Computed values

At the optPBE-vdW level, cubic SnNiGe (F-43m, #216) shows a lowest zone-center optical phonon frequency (negative if imaginary) of 137.5 cm^-1.
According to DFT-r2SCAN, LaNi2Ga (Pmma) has an imaginary part of the interband dielectric function at 0.5 eV of 88, an imaginary part of the interband dielectric function at 0.75 eV of 66, an imaginary part of the interband dielectric function at 1 eV of 40, an imaginary part of the interband dielectric function at 1.25 eV of 30, an imaginary part of the interband dielectric function at 1.5 eV of 23 and an imaginary part of the interband dielectric function at 2 eV of 16.